Computed values

formula  space group  method  result
Ru3Pt  Pm-3m  r2SCAN  volume of the conventional unit cell 55.62 Å³; number of formula units Z 1
CeK3Cl6  R-3  r2SCAN+U  volume of the conventional unit cell (hexagonal axes, Z = 3) 1043 Å³
wurtzite GaP  -  PET-OMat-S+D3(BJ) (machine-learned potential)  volume of the conventional unit cell (Z = 2) 80.80 Å³
Pt4Zn3Au  Fmm2  PET-OMAD-S (machine-learned potential)  volume of the conventional unit cell (Z = 4) 469.5 Å³
Zn3SeTe2  C2/m  PBEsol  volume of the conventional unit cell (Z = 4) 511.2 Å³
HgZnCd2Te4  Pm  r2SCAN  volume of the conventional unit cell 268.6 Å³; number of formula units Z 1
AuCu6Ni  P4/mmm  r2SCAN  volume of the conventional unit cell (8 atoms) 96.64 Å³; volume per atom 12.08 Å³
InPtV6  Pm-3  MACE-MPA-0 (machine-learned potential)  volume of the conventional unit cell 117.2 Å³; number of formula units Z 1